DFT results

formula & theory & remark & result \\
\hline
cubic GaN(110) on orthorhombic Ca$_3$SiO(001) & r2SCAN+rVV10 & - & work of separation 1.49 J/m²; shortest distance across 2.30 Å; interface dipole 2.50 eV \\
TiO$_2$(101) (P4$_2$/mnm) on trigonal SrSb$_2$O$_6$(11$\bar{2}$0) & r2SCAN+rVV10 & - & work of separation 1.50 J/m²; shortest distance across 1.91 Å; interface dipole 0.732 eV \\
Fm-3m MgO(100) on R-3m Ca2AsI(10-14) & r2SCAN+rVV10 & - & work of separation 0.510 J/m²; shortest distance across 2.47 Å; interface dipole -0.977 eV \\
trigonal MgCl$_2$(0001) on tetragonal AgGaTe$_2$(101) & r2SCAN+rVV10 & - & work of separation 0.137 J/m²; shortest distance across 3.53 Å; interface dipole -0.0656 eV \\
hexagonal Ti$_3$Al(20$\bar{2}$1) on tetragonal HgCdTe$_2$(100) [zincblende (110)] & r2SCAN+rVV10 & this method failed a lab check: work of separation & work of separation 2.12 J/m² \\
Fm-3m SrTe(100) on Fm-3m PbSe(100) & r2SCAN+rVV10 & - & work of separation 0.439 J/m²; shortest distance across 3.20 Å; interface dipole -0.405 eV \\
I4/mmm In(101) on P63/mmc Co(0001), fit 4 & r2SCAN+rVV10 & - & work of separation 2.26 J/m²; shortest distance across 2.56 Å; contact potential -1.09 eV \\
hexagonal Re(0001) on tetragonal TaO$_2$(101), fit 2 & r2SCAN+rVV10 & - & work of separation 3.75 J/m²; shortest distance across 2.13 Å; contact potential 1.46 eV \\
F-43m ZnTe(110) on C2/m MnPS3(001) & r2SCAN+rVV10 & - & work of separation 0.182 J/m²; shortest distance across 3.73 Å; interface dipole 0.0426 eV \\
Ru(0001)–baddeleyite-structured HfO$_2$(001) interface & r2SCAN+rVV10 & this method failed a lab check: a work of adhesion's change between two substrates & work of separation 1.64 J/m²; work of adhesion (at most twice the metal's surface energy) 1.64 J/m²; contact angle 120 degrees \\
rhombohedral Bi(01$\bar{1}$2) on orthorhombic Mg$_2$PN$_3$(100) & r2SCAN+rVV10 & this method failed a lab check: work of separation & work of separation 0.523 J/m² \\
hexagonal Os(10$\bar{1}$0) on hexagonal WC(10$\bar{1}$0) & r2SCAN+rVV10 & - & work of separation 5.74 J/m²; shortest distance across 1.92 Å; contact potential -0.413 eV \\